DFT results

SrZr<sub>3</sub>O<sub>4</sub>F<sub>6</sub> (Fm-3m, No. 225)
functional: r2SCAN
largest phonon frequency in the Brillouin zone: 690 cm⁻¹
centroid of the phonon DOS: 326 cm⁻¹
first-moment Debye temperature: 624 K
largest phonon DOS gap: 34 cm⁻¹
E<sub>ZPE</sub>: 60.5 meV atom⁻¹
specific heat at constant volume at 298 K: 0.518 J/g·K

HfWIn<sub>4</sub> (F-43m, No. 216)
functional: PBEsol
lowest optical phonon frequency at Γ (imaginary shown as negative): -76.43 cm⁻¹

Nb<sub>6</sub>AuIn (Pm-3, No. 200)
functional: r2SCAN
V<sub>zz</sub>(Nb): 8.13 ×10²¹ V/m²
electric field gradient asymmetry η at the niobium nucleus: 0.36
magnitude of the Nb quadrupole coupling constant: 62.9 MHz
highest pure quadrupole resonance frequency of niobium: 10.4 MHz
V<sub>zz</sub>(Au): 0.00 ×10²¹ V/m²
V<sub>zz</sub>(In): 0.00 ×10²¹ V/m²

Ca<sub>2</sub>BiScO<sub>6</sub> (P2<sub>1</sub>/c, No. 14), holes
functional: r2SCAN+SOC
maximum S²σ/τ at room temperature: 19 ×10¹⁰ W/(m K² s)

VSb<sub>3</sub>Se<sub>8</sub> (R-3m, No. 166)
functional: HSE06
theoretical energy band gap: 0.00 eV

Ca<sub>2</sub>Zn<sub>16</sub>Al (R3m, No. 160)
functional: r2SCAN
Ca-3d N(E<sub>F</sub>) per eV per Ca atom: 0.49
Zn-3d N(E<sub>F</sub>) per eV per Zn atom: 0.006
Al-3p N(E<sub>F</sub>) per eV per Al atom: 0.35

thortveitite (Sc2Si2O7) (C2/m), Bi substituting for Si, 1 in 8
functional: PBEsol
substitution energy: 8.07 eV

Al<sub>3</sub>InC<sub>3</sub> (R-3m, No. 166), random alloy
functional: HSE06
energy gap to the conduction band edge at the zone-boundary point k = (0.5, 0, 0.5): 1.96 eV

Pbcn Mo2C(010) on P63mc GaN(10-10)
functional: r2SCAN+rVV10
remark: this method failed a lab check: work of separation
work of separation (WoS): 3.08 J m-2

Mg<sub>2</sub>CdZnO<sub>4</sub> (I-42m, No. 121), indium substitutional on cadmium
functional: HSE06
remark: further charges may be stable
(0/+) CTL above the VBM: 2.92 eV
(0/+) CTL below the CBM: 0.07 eV

ErAl<sub>3</sub>C<sub>3</sub> (P6<sub>3</sub>/mmc, No. 194)
functional: r2SCAN
K<sub>0</sub>: 172 GPa

NaCdInCl<sub>6</sub> (P-31c, No. 163)
functional: r2SCAN+rVV10
minimum indium–chlorine bond distance d<sub>min</sub>: 2.53 angstrom
minimum cadmium–chlorine bond distance d<sub>min</sub>: 2.62 angstrom
minimum sodium–chlorine bond distance d<sub>min</sub>: 2.80 angstrom

α-quartz-type gallium arsenate (P3<sub>1</sub>21, No. 152)
functional: r2SCAN
gravimetric heat capacity (T = 300 K): 0.509 J/g·K

LiMgAlF<sub>6</sub> (P321, No. 150)
functional: r2SCAN
single-axis rms displacement u<sub>rms</sub> (Li, 0 K): 0.086 angstrom
single-axis rms displacement u<sub>rms</sub> (Mg, 0 K): 0.050 angstrom
single-axis rms displacement u<sub>rms</sub> (Al, 0 K): 0.044 angstrom
single-axis rms displacement u<sub>rms</sub> (F, 0 K): 0.058 angstrom

Ag<sub>2</sub>TiTeO<sub>6</sub> (R3, No. 146), holes
functional: HSE06+SOC
maximum S²σ/τ at room temperature: 30 ×10¹⁰ W/(m K² s)
maximum S²σ/τ at 600 K: 37 ×10¹⁰ W/(m K² s)
maximum S²σ/τ at 900 K: 36 ×10¹⁰ W/(m K² s)

Sc2Zr3N4 (P-3m1), (10-13) surface
functional: r2SCAN
surface energy γ: 1.45 J m-2

Mg3ZnO4 (Pm-3m)
functional: r2SCAN
elastic shear modulus: 119 GPa
elastic modulus (E): 290 GPa

cobalt carbonate (R-3c, No. 167)
functional: revPBE+D3
remark: D3 may have made this false
Co spin moment: 2.49 μ_B

Sc5TiC4 (C2/m)
functional: r2SCAN
theoretical energy band gap: 0.00 eV

antiperovskite rubidium auride oxide
functional: r2SCAN+SOC
spin-orbit split-off energy: 0.004 eV
hole-band spin splitting: 0.00 meV
α (VB spin splitting): 0.00 eV Å
magnitude of the conduction-band spin splitting: 0.00 meV
SOC-induced spin-splitting parameter α (conduction band): 0.00 eV Å

La<sub>2</sub>MoO<sub>6</sub> (I4<sub>1</sub>/acd, No. 142), electrons
functional: r2SCAN+SOC
absolute Seebeck coefficient S(T = 900 K) at doping level N = 1e+18 cm⁻³: -794 uV/K
absolute Seebeck coefficient S(T = 900 K) at doping level N = 1e+19 cm⁻³: -595 uV/K
absolute Seebeck coefficient S(T = 900 K) at doping level N = 1e+20 cm⁻³: -398 uV/K
absolute Seebeck coefficient S(T = 900 K) at doping level N = 1e+21 cm⁻³: -208 uV/K

Ti<sub>2</sub>MnCoRh<sub>2</sub>Ga<sub>2</sub> (100) surface (P-4m2, No. 115), terminated by TiCoRhGa over TiMnRhGa
functional: r2SCAN
E<sub>vac</sub> − E<sub>F</sub>: 4.41 eV

BaIrIn4 (Pmma)
functional: r2SCAN+SOC
remark: The undoped crystal's own electrons and holes change the coefficient by 10 μV/K or more up to 10²⁰ per cm³ at 300 K, up to 10²¹ at 600 K and up to 10²¹ at 900 K, and the second set's often at heavier doping and lower temperature too. Those values hang on the overlap, and on giving electrons and holes the same relaxation time. HSE06 gives these bands no gap
intrinsic a-axis conductivity normalised by the relaxation time τ at room temperature: 150 ×10¹⁸ per Ω m s
intrinsic a-axis conductivity normalised by the relaxation time τ at 600 K: 150 ×10¹⁸ per Ω m s
intrinsic a-axis conductivity normalised by the relaxation time τ at 900 K: 150 ×10¹⁸ per Ω m s
ratio of b-axis electrical conductivity to relaxation time at room temperature without doping: 290 ×10¹⁸ per Ω m s
ratio of b-axis electrical conductivity to relaxation time at 600 K without doping: 290 ×10¹⁸ per Ω m s
ratio of b-axis electrical conductivity to relaxation time at 900 K without doping: 290 ×10¹⁸ per Ω m s

P-4m2 HgCdTe<sub>2</sub>(001) [zincblende (100)]/P6<sub>3</sub>/mmc BN(0001)
functional: r2SCAN+rVV10
work of separation (WoS): 0.28 J m-2
shortest interatomic distance across the interface: 3.51 angstrom
interface dipole potential step ΔV: 0.31 eV